Computed values

When SnSi3 (P3m1) is calculated with LAK, the unit-cell volume is 96.64 Å³ and the number of formula units Z is 1.

When Ga2Ag6Ca3Sr (R3m) is calculated with r2SCAN+SOC, the unit-cell volume (hexagonal axes) is 788.9 Å³, the number of formula units Z is 3 and the volume per atom is 21.91 Å³.